Simulation summary

LiPt2ScO6 [Cmmm]; r²SCAN; density: 8.16 g/cm³; cohesive energy: 5.04 eV/atom
Ga₂AgAs [Pm, no. 6]; r2SCAN+rVV10; density: 6.74 g/cm³; energy above competing phases: 59 meV/atom; cohesive energy: 3.24 eV/atom; states at Fermi level: 0.16 per eV per atom
TiMnCa₂O₆ [I4/m, no. 87]; r2SCAN+U; density: 4.31 g/cm³
Zr4RuPd [I422]; r²SCAN; density: 7.85 g/cm³; energy above competing phases: 82 meV/atom; cohesive energy: 5.93 eV/atom; states at Fermi level: 1.40 per eV per atom
MgLiOF [P4/nmm, no. 129]; r²SCAN; density: 3.14 g/cm³; energy above competing phases: 28 meV/atom; cohesive energy: 4.80 eV/atom
SnPb₂GeAs₄ [I-4, no. 82]; r²SCAN; density: 6.595 g/cm³; mean distance to the nearest neighbour: 2.597 Å; lattice constant a: 7.061 Å; lattice constant c: 9.144 Å; mean distance from the Pb site to its 4 nearest neighbours: 3.001 Å
NaTa6C6F2 [P-4m2]; r²SCAN; density: 11.33 g/cm³; energy above competing phases: 70 meV/atom; cohesive energy: 7.57 eV/atom; states at Fermi level: 0.19 per eV per atom
Sr2NiPdTe4 [C2/m]; r²SCAN; density: 5.734 g/cm³; mean distance to the nearest neighbour: 2.764 Å; lattice constant a: 11.26 Å; lattice constant b: 7.588 Å; lattice constant c: 5.770 Å; β of the conventional cell: 91.23 °
amorphous Al-Si-B-O (cation ratio Al:Si:B = 52:31:17); r2SCAN+rVV10 (remark: a learned potential made the glass); density: 2.629 g/cm³; Young's modulus: 96.066 GPa; mean coordination of the cations: 4.079; mean bond length: 1.696 Å; formation energy: -2.987 eV/atom
Nb₄TaS₄ [Cm, no. 8], spin-restricted; r²SCAN; density: 7.30 g/cm³; cohesive energy: 6.03 eV/atom; states at Fermi level: 0.491 per eV per atom
SrYAgSeS2 [Cmcm]; r²SCAN (remark: elastically unstable); density: 4.85 g/cm³
SnZrY [P4/nmm, no. 129]; r²SCAN; density: 6.29 g/cm³; energy above competing phases: -12 meV/atom; cohesive energy: 5.07 eV/atom; states at Fermi level: 0.62 per eV per atom
amorphous Bi-doped TeO₂ (12 cation % Bi); r2SCAN+rVV10 (remark: a learned potential made the glass); density: 5.992 g/cm³; Young's modulus: 47.7 GPa; mean coordination of the cations: 4.21; mean bond length: 2.025 Å; formation energy: -1.12 eV/atom
amorphous Si77Mg23 oxynitride with 43% N; r2SCAN+rVV10 (remark: a learned potential made the glass); density: 2.851 g/cm³; Young's modulus: 147.142 GPa; mean coordination of the cations: 4.137; mean bond length: 1.785 Å; formation energy: -2.098 eV/atom
GaMn₂ [P6₃/mmc, no. 194]; r²SCAN; density: 6.79 g/cm³; energy above competing phases: 33 meV/atom; cohesive energy: 3.26 eV/atom; states at Fermi level: 0.39 per eV per atom
Zn₅₆Mg₇CaO₆₄ [Cm, no. 8]; r²SCAN; density: 5.35 g/cm³; energy above competing phases: 16 meV/atom; cohesive energy: 3.97 eV/atom
SnTi₂O₅ [P2₁/m, no. 11]; r2SCAN+rVV10; density: 4.69 g/cm³; energy above competing phases: 36 meV/atom; cohesive energy: 6.31 eV/atom
AlScCu₂O₄ [P3, no. 143]; r²SCAN; density: 4.84 g/cm³; energy above competing phases: 68 meV/atom; cohesive energy: 5.72 eV/atom
amorphous Nb-Zn-Ti-O (cation ratio Nb:Zn:Ti = 51:26:23); r2SCAN+rVV10 (remark: a learned potential made the glass); density: 4.598 g/cm³; Young's modulus: 88.774 GPa; mean coordination of the cations: 5.333; mean bond length: 1.964 Å; formation energy: -2.734 eV/atom
amorphous Hf81Zr19 oxynitride with 48% N; r2SCAN+rVV10 (remark: a learned potential made the glass); density: 9.199 g/cm³; Young's modulus: 158.890 GPa; mean coordination of the cations: 5.961; mean bond length: 2.140 Å; formation energy: -2.724 eV/atom
amorphous Zn-Al-O (cation ratio Zn:Al = 73:27); r2SCAN+rVV10 (remark: a learned potential made the glass); density: 4.701 g/cm³; Young's modulus: 91.593 GPa; mean coordination of the cations: 4.094; mean bond length: 1.922 Å; formation energy: -2.051 eV/atom
RuOsGa2Al2 [P4/mmm]; r²SCAN; density: 9.70 g/cm³; cohesive energy: 5.05 eV/atom; states at Fermi level: 0.078 per eV per atom
cubic SRO [Pm-3m, no. 221]; r²SCAN; density: 6.43 g/cm³; energy above competing phases: 26 meV/atom; cohesive energy: 5.35 eV/atom; states at Fermi level: 0.23 per eV per atom [observed: SrRuO3 (orthorhombic, Pnma): density = 6.484 g/cm³]
As4S3 [R-3m]; r2SCAN+D3(BJ); density: 4.397 g/cm³; mean distance to the nearest neighbour: 2.511 Å; lattice constant a: 3.609 Å; lattice constant c: 39.76 Å; mean distance from the S site to its first shell of neighbours: 2.576 Å [observed: As4S3 (dimorphite, Pnma): density = 3.6 g/cm³ (calculated from X-ray cell)]